Calculated properties

formula & symmetry & method & unscreened plasma energy of the conduction electrons [eV] & lowest principal unscreened plasma frequency [eV] & lowest plasmon energy ħω_pl [eV] & localized surface plasmon resonance quality factor −ε_1/ε_2 at 633 nm & absorptance averaged over the solar spectrum in the opaque limit [%] & T_lum (film thickness 10 nm) [%] \\
\hline
Co-Ni-Zn compound CoNi2Zn & #65 & DFT (r2SCAN) & 5.88 & 5.14 & 11.35 & 0.47 & 32 & 22 \\